Calculated properties

Cr3Co (Pm-3n, No. 223) by rSCAN → magnetization M 0.7 μ_B/atom
MgGe4Te5 (R-3m, No. 166) by r2SCAN+rVV10 → magnetization M 0.0 μ_B/atom
MnSiO3 clinopyroxene by r2SCAN+U (remark: in its own antiferromagnetic order) → magnetization M 0.0 μ_B/atom
Cu7Mn11O24 (P1) by r2SCAN+U → magnetization M 0.9 μ_B/atom
La6Mg3Zn (P21/m, No. 11) by DFT-r2SCAN → magnetization M 0.0 μ_B/atom
Na2Cu(SeO4)2 (P-1, No. 2) by DFT-r2SCAN → magnetization M 0.1 μ_B/atom
CaTiN2 (I-42d) by DFT-r2SCAN → magnetization M 0.0 μ_B/atom
Sr3IO7 (Cm, No. 8) by DFT-r2SCAN → magnetization M 0.0 μ_B/atom
MnRh5Cu2 (I4/mmm, No. 139) by DFT-r2SCAN → magnetization M 0.0 μ_B/atom
Ba2RuRhSi2 (P-4m2, No. 115) by r2SCAN+rVV10 → magnetization M 0.1 μ_B/atom
Ag2ZrO3 (C2/m, No. 12) by DFT-HSE06 → magnetization M 0.0 μ_B/atom
Sc2Ge5 (C2/m) by DFT-r2SCAN → magnetization M 0.0 μ_B/atom